Formula, Space group, Functional, Shortest Cl–neighbor distance in the first coordination shell [Å], First-shell Cl bond distance (max.) [Å]
GeCl2Br2, C2/c, HSE06+D3, 2.120, 2.120